{"compound": "Ca1 H6 Os1 Sr1", "space_group": "F-43m", "method": "HSE06+BSE", "refractive index n at 589 nm with electron-hole interaction": 2.204}
{"compound": "F4 Pb1", "space_group": "I4_1/amd", "method": "HSE06+BSE", "refractive index n at 589 nm with electron-hole interaction": 1.945}
{"compound": "B3 In1 N4", "space_group": "P-43m", "system": "biaxially strained by +2% in the (111) plane", "method": "HSE06+BSE", "refractive index n at 589 nm with electron-hole interaction": 2.409}
{"compound": "Mg2 S1 Se4 Zn3", "space_group": "P1", "method": "HSE06+BSE", "refractive index n at 589 nm with electron-hole interaction": 2.645}